1. MnP-type tungsten monophosphide [Pnma]: DFT (r2SCAN) conventional cell volume (8 atoms) 116.4 Å³, volume per atom 14.55 Å³